DFT results

r²SCAN run on (010) BaRu2Ge2 surface in Fddd, top layer Ge, then BaRu2 finished: outer atoms move out from slab middle (Ge) = -0.19 Å
r²SCAN run on thiospinel CuIr2S4 in Fd-3m, (111) surface, ending in half a plane of Ir over Cu finished: outer atoms move out from slab middle (Ir) = -0.15 Å